Simulation summary

* YNiCuAl in R3m, No. 160: r²SCAN (remark: metallic, and in good metals electrons carry most of the heat) K/G 2.09, longitudinal wave velocity 5.10 km s⁻¹, S-wave velocity VS 2.75 km s⁻¹, average sound velocity 3.07 km s⁻¹, Debye temperature TD 355 K, theoretical minimum κL 0.89 W/(m·K)
* Ta2WAl3 in R-3m, No. 166, in the Hf2WAl3 lattice: r2SCAN+SOC computed energy gap 0.00 eV
* AgBi5Nb4O18 in Pmc21: HSE computed energy gap 2.67 eV
* CuMg2InSe4 in Cm, No. 8, absolute temperature 300 K: r2SCAN+rVV10 cubic anharmonicity of the forces at classical thermal amplitudes as a percentage of the harmonic term 23, four-phonon percentage of the total scattering rate of heat-carrying phonons 17, wave-like tunneling share of κL in percent 2
* chalcopyrite CuBTe2, interstitial H (H_i): a hydrogen-like model (on r2SCAN+rVV10's band mass) (remark: a hydrogen-like estimate) acceptor level above the VBM 0.03 eV, trap depth of the deepest defect level, relative to the nearest band edge 0.03 eV
* SrYAuTe2S in Cmcm, No. 63: r2SCAN+rVV10 hole effective mass along a 0.20 m0, hole effective mass along b 0.50 m0, hole effective mass along [001] 1.9 m0
* C6H8AgIN2 in P-1, No. 2, free holes: r2SCAN with spin–orbit coupling thermoelectric power at room temperature and a carrier density of 1e+18 cm⁻³ 628 μV/K, thermoelectric power at room temperature and a carrier density of 1e+19 cm⁻³ 429 μV/K, thermoelectric power at room temperature and a carrier density of 1e+20 cm⁻³ 228 μV/K, thermoelectric power at room temperature and a carrier density of 1e+21 cm⁻³ 14 μV/K
* KLiCdS2 in P2/c, No. 13: r²SCAN enthalpy of formation -1.12 eV/atom
* Ga3GeCN3 in Pm, No. 6, external pressure of 1.5 GPa: r²SCAN average volume per atom 11.4 Å3/atom
* Cs2HoTmSe4 in P2/m, No. 10: HSE (remark: 4f levels left out) computed energy gap 2.57 eV
* Ti0.95Hf0.05O2 in Pbca, No. 61, chemically disordered alloy: HSE computed band-gap energy (incl. SOC) 3.91 eV, computed Eg bowing factor 1.33 eV
* AmClF2 in Cmcm, No. 63: HSE computed energy gap 3.17 eV